With SevenNet-0 (machine-learned potential), we obtain for CaAg2GeS4 (I222) (+1.5% uniaxial strain along [100], other dimensions held) a wavenumber of the lowest-lying optical phonon at the Brillouin zone centre (negative if imaginary) of 47.65 cm⁻¹.